{"formula": "Al2BAs3", "sg": "I-4m2", "case": "(100) surface, 5.6 Å film", "xc": "DFT (LDA)", "remark": "doubtful: it includes the strain energy of another functional's geometry", "surface energy [J/m²]": 0.97}